Simulation summary

We ran DFT (r2SCAN) on RhPSe in P2₁3, #198 and found that its a is 5.825 Å, its density is 7.153 g/cc and its mean nearest-neighbour distance is 2.326 Å. In experiments on it, a = 5.795 Å (pyrite type, 298 K, ordered) and the density is 7.26 g/cm³ (pyrite type, 298 K, ordered, X-ray density).
We ran DFT (PBEsol) on SnMgZr₄ in I422, #97 and found that its frequency of the lowest Γ-point optical mode (negative values denote imaginary frequencies) is 50.50 cm-1, its phonon contribution to the basal-plane electrical resistivity at 300 K is 115.5 uOhm cm, its phonon contribution to the c-axis resistivity at 300 K is 73.97 uOhm cm, its electron-phonon coupling constant λ is 0.487 and its mean free path of electrons at 300 K is 2.168 nm.
When ZnAg₂Sr₅(110) in I4/mcm, #140 (2 Sr termination above Sr₂Zn₂ and, on the other side, Ag termination above Sr₄Ag₂) is calculated with DFT (r2SCAN), the surface energy averaged over both terminations is 0.57 J/m^2 and the average tensile surface stress (τ_11 + τ_22)/2 is 0.1 N/m.
When P6/mmm NbB2(0001) on P-3m1 Ta2C(0001) is calculated with r2SCAN+rVV10, the ideal work of separation (W_sep) is 6.93 J/m^2, the shortest interatomic distance across the interface is 2.42 Å and the contact potential difference V_CPD is 1.36 eV.
When CuLiO in I4₁/acd, #142 is calculated with DFT (r2SCAN), the computed bandgap is 1.91 eV.
When hydrogen in an interstitial position in Nb₂OF₈ in P2/c, #13 is calculated with r2SCAN+rVV10 with HSE06 band edges, the unpaired electron count at charge +1 is 0.00, the unpaired electron count at charge 0 is 1 and the unpaired electron count at charge -1 is 0.00.
When ZrSi₂O₆ in C2/c, #15 (T/K = 600) is calculated with DFT (r2SCAN), the phonon thermal conductivity in the a direction inside one 100 nm grain is 2.9 W/mK, the intragranular κ_lat along the b axis (grain size 100 nm) is 3.0 W/mK and the intragranular κ_lat along the c axis (grain size 100 nm) is 5.2 W/mK.
When the WSe₂ (0001) [P6₃/mmc]/SrCN₂ (011̄2) [R3̄m] interface is calculated with r2SCAN+rVV10 with HSE06 band edges, the band offset VBM(WSe₂) − VBM(SrCN₂) is 0.26 eV and the band offset CBM(WSe₂) − CBM(SrCN₂) is -2.73 eV.
When GaLi₃Rb₂S₄ in Ibam, #72 is calculated with DFT (r2SCAN), the occupied S 3p band centre relative to the VBM is -1.29 eV.
When a neutral vacant indium site (site 4 of 4) in Ga₃In₄As₇ in P1, #1 (28 atoms per supercell) is calculated with DFT (r2SCAN), the mean radial shift ⟨Δr⟩ of the defect's first neighbours (negative if inward) is -0.318 Å and the largest atomic shift in the host crystal is 0.351 Å.
We ran r2SCAN+rVV10 with HSE06 band edges on GaN (101̄0) (wurtzite structure) covered by Au (111) and found that its electron injection barrier is 1.51 eV. Experimentally, Au on GaN has a Schottky barrier for electrons of 0.94 eV (film, n-type, unintentionally doped, HVPE-grown, capacitance-voltage).
We ran PET-OMat-S (machine-learned potential) on TiHf₅C₄N₂ in C2/m, #12 and found that its frequency of the lowest Γ-point optical mode (negative values denote imaginary frequencies) is 96.95 cm-1.